Simulation summary

α-quartz silica (P3$_2$21, trigonal), carbon–nitrogen complex (C$_{\mathrm{Si}}$–N$_{\mathrm{O}}$) / hybrid DFT (HSE06) (remark: shallow levels aren't counted) / minimum stable defect charge q -1 e
theta-alumina, gallium–gallium complex (Ga$_{\mathrm{Al}}$–Ga$_{\mathrm{Al}}$) / hybrid DFT (HSE06) (remark: some electrons of Ga_Al–Ga_Al(-2) may be the host's own; the host may rearrange around Ga_Al–Ga_Al(-2); shallow levels aren't counted) / minimum stable defect charge q -2 e